DFT results

[r2SCAN+SOC] CuCo4GaS8 (F-43m), holes (remark: The undoped crystal's own electrons and holes change the coefficient by 10 μV/K or more up to 10¹⁸ per cm³ at 600 K and up to 10²⁰ at 900 K, and the second set's often at heavier doping and lower temperature too. Those values, of which some even have their sign reversed, hang on the gap, and on giving electrons and holes the same relaxation time. r2SCAN usually makes a gap too narrow. HSE06 gives these bands a gap of 1.56 eV): S (600 K, doping 1e+18 cm⁻³) = 486 uV/K, S (600 K, doping 1e+19 cm⁻³) = 651 uV/K, S (600 K, doping 1e+20 cm⁻³) = 458 uV/K, S (600 K, doping 1e+21 cm⁻³) = 257 uV/K
[HSE06+SOC] Ba3Zn5In2O11 (F-43m), electrons: S (600 K, doping 1e+18 cm⁻³) = -426 uV/K, S (600 K, doping 1e+19 cm⁻³) = -233 uV/K, S (600 K, doping 1e+20 cm⁻³) = -81 uV/K